Calculated properties

With DFT (r2SCAN), we obtain for MgO₆₄Sc₃₂Sr₁₅ (Fmm2) a cell volume of 5596 Å³ and a number of formula units Z of 4.
Calculations on NH4La(SO4)2 (P21/m) with DFT (r2SCAN) yield a cell volume (Z = 2) of 355.8 Å³ and a volume per atom of 11.12 Å³.
With DFT (r2SCAN), we obtain for CaTl₂ (P6₃/mmc) a cell volume (6 atoms) of 173.5 Å³ and a volume per atom of 28.92 Å³.
With r2SCAN+rVV10, we obtain for tetragonal sodium thiophosphate a cell volume of 333.0 Å³ and a number of atoms in the cell of 16.